orthorhombic PbGe₇ [No. 25] by GFN1-xTB (tight binding) -> unit cell volume 418.9 Å³, number of atoms in the cell 16
monoclinic NiInO₃ [No. 14] by r2SCAN+U -> cell volume 203.0 Å³, number of atoms in the cell 20
orthorhombic calcium titanate [No. 62] by HSE -> volume of the conventional unit cell 221.4 Å³, number of atoms in the cell 20
cubic Li₂IrGa [No. 216] by SevenNet-l3i5 (machine-learned potential) -> unit cell volume 216.4 Å³, number of atoms in the cell 16